[r²SCAN+rVV10 shifted to the HSE06 gap] lithium barium bismuth chloride (LiBaBiCl₆) [P312]: long-wavelength refractive index = 1.85, high-frequency relative permittivity = 3.44, refractive index at 589 nm = 1.90, Δn (long-wavelength limit) = 0.020, optical anisotropy Δn (589 nm) = 0.023, Abbe's number = 24